Simulation summary

RuIr2Cu in P4/mmm was studied in PBEsol, where its cell volume V equals 53.06 Å³ and its number of atoms in the cell equals 4. Within r2SCAN+U, MgTiV2O8 in P-1 is found to have a cell volume V (Z = 2) of 280.3 Å³. CNI in R3m was studied in HSE06+D3, where its cell volume V (hexagonal axes, Z = 3) equals 226.1 Å³. Within PBE, NiTaP in P-62m is found to have a cell volume V of 118.1 Å³ and a number of atoms in the cell of 9.